r²SCAN predicts that AsP3Si2Zn2 [C2, No. 5] has a unit cell volume (16 atoms) of 312.2 Å³. GGA-PBE gives Te [P6/mmm, No. 191] a unit cell volume of 31.11 Å³, a number of atoms in the cell of 1 and a volume per atom of 31.11 Å³. r²SCAN predicts that Cu2TiS4 [Imma] has a unit cell volume (28 atoms) of 497.6 Å³. GGA-PBEsol predicts that Ag4BaPd2 [I4/mmm, No. 139] has a unit cell volume (Z = 2) of 269.2 Å³.